DFT results

1. MgAg3 (space group I4/mmm): r²SCAN Ag 4d orbital occupancy per atom 9.9, silver 4d band centre (filled states only, Fermi level at zero) -5.08 eV